Task: estimate the r²SCAN result for a (001) slab of barium divanadate (No. 2) (O termination above O and BaO$_2$, from the bulk band edges).
Answer: surface EA 2.3 eV

Q: What does HSE give for Ba$_3$Sr$_3$AgZn$_2$ (No. 157)?
A: The electronic DOS in a window of about ±0.4 eV centered on the Fermi energy is 1.046 states/eV per atom.

Task: estimate the GGA-PBEsol result for AuPt$_2$Zn (No. 119) (-1% biaxial strain in the (001) plane).
Answer: computed electronic band gap 0.0 eV

Task: estimate the r²SCAN result for BaLaNbO$_5$ (No. 1).
Answer: computed electronic band gap 2.7 eV